Computed values

Within r2SCAN+U, LiMnAsO4 [Pnma] is found to have a lithium electric field gradient (V$_{zz}$) of 0.07 ×10²¹ V/m², an EFG asymmetry parameter η at the Li site of 0.80, a size of the Li NMR quadrupolar coupling C$_Q$ of 0.067 MHz, a highest-frequency Li NQR line of 0.037 MHz, a manganese electric field gradient (V$_{zz}$) of 3.16 ×10²¹ V/m² and an EFG asymmetry parameter η at the Mn site of 0.29.

The (110) surface of Al2GeSe [I-42d] (4.1 Å film) was studied in SOGGA, where its E$_{vac}$ − E$_{CBM}$ equals 3.85 eV.